Simulation summary

Crystal & Symmetry & measured & Functional & ρ (I ∥ a) at 300 K [μΩ·cm] & Resistivity parallel to c at 300 K [μΩ·cm] \\
\hline
SrPtIn$_6$ & P4/mmm, no. 123 & - & DFT-r2SCAN & 15 & 27 \\
La$_8$As$_4$PS$_3$ & R$\bar{3}$m, no. 166 & - & DFT-r2SCAN & 22 & 21 \\
Sr2Pd4ZnSi3 & P-4m2 & - & DFT-r2SCAN & 35 & 56 \\
La$_3$Ta$_2$N$_6$ & I4/mmm, no. 139 & - & PBEsol with spin–orbit coupling & 52 & 2900 \\
CaRu$_2$P$_2$ & I4/mmm, no. 139 & - & DFT-r2SCAN & 22 & 16 \\
PrAgSb$_2$ & P4/nmm, no. 129 & - & DFT-r2SCAN & 17 & 170 \\
WAl$_5$ & P6$_3$22, no. 182 & - & DFT-r2SCAN & 9.7 & 14 \\
AlB2-type hafnium diboride & P6/mmm, no. 191 & resistivity = 10.6 μΩ cm (298 K, probably sintered sample), resistivity = 9.09 μΩ cm & DFT-r2SCAN & 4.8 & 5.8 \\